Sr$_{2}$Pt$_{2}$InSi (strontium platinum indium silicide) in P4mm, tetragonal by DFT-PBEsol (remark: without LO-TO splitting) -> highest-frequency Γ mode without LO–TO splitting 275 cm^-1
Zr2Cu4Zn5 in Fmmm by DFT-r2SCAN -> D(E$_{F}$) 0.27 per eV per atom